| compound | space group | case | theory | result |
|---|---|---|---|---|
| xenotime-type scandium arsenate | - | C_As | r2SCAN+rVV10, against HSE06's band edges | defect's donor level, below the conduction-band bottom 4.15 eV |
| monoclinic antimony telluride | C2/m, #12 | F_i | r2SCAN+rVV10, against HSE06's band edges | defect's donor level, below the conduction-band bottom 0.47 eV; defect's acceptor level, above the valence-band top 0.05 eV; defect's deepest level, from the nearer band edge 0.05 eV |
| monoclinic As2S15 | C2/c, #15 | P_S | r2SCAN+rVV10, against HSE06's band edges | defect's donor level, below the conduction-band bottom 2.42 eV; defect's acceptor level, above the valence-band top 1.52 eV; defect's deepest level, from the nearer band edge 1.22 eV |
| rhombohedral La3SnO6 | R-3, #148 | Al_Sn | r2SCAN, against HSE06's band edges | defect's donor level, below the conduction-band bottom 1.80 eV; defect's acceptor level, above the valence-band top 1.51 eV; defect's deepest level, from the nearer band edge 1.51 eV |